DFT results

1. SiGe4C (P3m1), at 4.5 GPa: r2SCAN lowest zone-centre optic mode frequency (negative when imaginary) 66.02 1/cm
2. FeMn$_{2}$CrTa$_{2}$ (C2/m, #12): PBEsol aggregate compressional wave velocity V$_{P}$ 5.475 km/s, polycrystalline transverse sound velocity 2.729 km/s, θ$_{D}$ from the mean sound velocity 389.4 K
3. YbHg2 (P6/mmm): r2SCAN bulk modulus 54 GPa
4. Ir$_{3}$CoBa$_{2}$O$_{12}$ (C2/m, #12): r2SCAN+U elastic modulus c$_{11}$ 213 GPa, elastic modulus c$_{23}$ 75.6 GPa, elastic modulus c$_{33}$ 204 GPa
5. ZnSe, holes: HSE06 with spin–orbit coupling S (600 K, doping 1e+18 cm⁻³) 596 μV/K, S (600 K, doping 1e+19 cm⁻³) 399 μV/K, S (600 K, doping 1e+20 cm⁻³) 213 μV/K, S (600 K, doping 1e+21 cm⁻³) 86 μV/K
6. AgY$_{2}$F$_{7}$ (R-3m, #166), electrons: HSE06 with spin–orbit coupling S (900 K, doping 1e+18 cm⁻³) -613 μV/K, S (900 K, doping 1e+19 cm⁻³) -415 μV/K, S (900 K, doping 1e+20 cm⁻³) -221 μV/K, S (900 K, doping 1e+21 cm⁻³) -54 μV/K
7. Mo$_{2}$ZrHf (Fm-3m, #225): r2SCAN bulk modulus 154 GPa
8. Pt$_{4}$Rh$_{3}$ (Immm, #71): r2SCAN shear modulus G 99.7 GPa, Young's modulus 262 GPa, Poisson's ratio (μ) 0.31, density 17.6 g/cm^3, bulk modulus B 232 GPa, universal anisotropy index A^U 0.42